First-principles data

crystal	symmetry	functional	result
TeSe3O	P1	r2SCAN+rVV10	highest lattice vibrational frequency 725 cm-1; highest zone-center longitudinal optical phonon frequency 659 cm-1; average phonon frequency 183 cm-1; Debye temperature θ_D from the average phonon frequency 352 K; largest gap in the phonon spectrum 174 cm-1; energy of zero-point lattice vibrations 34.1 meV per atom
Cl9 Pb2 Rb3 Sn1	No. 164	r2SCAN+rVV10	conduction-band density-of-states effective mass 0.77 m₀; CB effective density of states at 300 K 1.7e+19 per cm³; energy offset of the second conduction band from the first 0.00 eV; effective hole mass 0.19 m₀; m_h* (DOS) 0.18 m₀; N_v at 300 K 1.9e+18 per cm³